{"compound": "cadmium orthosilicate (Cd₂SiO₄)", "space_group": "Fddd, #70", "method": "AM05", "cell volume per atom [Å3/atom]": 12.6}
{"compound": "Al₄La₂Pt₃Sn", "space_group": "P4̄m2, #115", "system": "Ge atom occupying a Sn lattice site, 1/4 substitution", "method": "HSE06 hybrid DFT", "electronic density of states near the Fermi level (within about 0.4 eV) [states/eV per atom]": 0.477}
{"compound": "zinc molybdate (ZnMoO₄)", "space_group": "P1̄, #2", "system": "Li atom occupying a Zn lattice site", "method": "r2SCAN, against HSE06's band edges", "defect donor level below the conduction band edge [eV]": 4.05, "deepest defect transition level, from the nearer of the VBM and CBM [eV]": 1.04, "acceptor CTL w.r.t. VBM [eV]": 1.04}
{"compound": "PdYZn₄", "space_group": "F4̄3m, #216", "method": "r2SCAN meta-GGA", "lightness (L*)": 86, "CIE 1976 a* coordinate": -7, "CIELAB b*": 18, "C*_ab": 20}